Simulation summary

Compound  Space group  Case  Functional  Remark  Result
Ga3Rh2Sr2  C2/m  -  r²SCAN  -  C44 69.1 GPa; C55 34.0 GPa; C66 26.8 GPa; C15 -7.7 GPa; C25 7.1 GPa; C35 21.6 GPa
InBa2  Pnma  -  r²SCAN  -  local magnetic moment on In 0.14 Bohr magnetons
ZnCuSr  C2/m  -  r²SCAN  -  DOS at the Fermi level 0.58 per eV per atom
GaAuMg2Sr  I4mm  -  r²SCAN  -  calculated band-gap energy 0.0 eV
ZnCu2SiTe2Se2  Fmm2  at 600 K  r²SCAN  -  median mean free path Λ of thermal energy carriers 52 nm; median group velocity of heat-carrying phonons 2.1 km s⁻¹; median τ_ph (heat carriers) 20 ps
Sr8Ag7CuAs8O32  Cmm2  -  r2SCANh  -  calculated energy gap including spin-orbit interaction 1.84 eV; density ρ 5.20 g/cm3; E_compound − E_competing phases 48 meV per atom
Sr3NiOs2O9  P-3m1  -  r2SCAN+U  -  maximum spin moment within an atomic sphere 1.73 Bohr magnetons
InAsSe3S  P1  -  r2SCAN+rVV10  -  principal component of the electric field gradient at the indium site 6.59 ×10²¹ V/m²; electric field gradient asymmetry η at the indium nucleus 0.23; absolute value of the nuclear quadrupole coupling constant of indium 123 MHz; highest In NQR frequency 20.4 MHz; principal component of the electric field gradient at the arsenic site -1.13 ×10²¹ V/m²; electric field gradient asymmetry η at the arsenic nucleus 0.99
Pm-3m ZrRu(110) on top of Ia-3 La2O3(110)  -  -  r2SCAN+rVV10  this method failed a lab check: work of separation  separation work 1.59 J/m2
amorphous ZrO2 with a Tl3Al overlayer  -  -  r²SCAN  a learned potential made the glass  vacuum work function of the electrode cleaved from the insulator 3.836 eV; work of adhesion W_ad for rigid separation 0.827 J/m2
CuYSrSe2S  Cmcm  -  HSE06 + SOC  -  intrinsic carrier density at 900 K 4.5e+14 cm⁻³
Ga5Pt2Ti4  P2/m  -  r²SCAN  -  net magnetization 0.0 μB/atom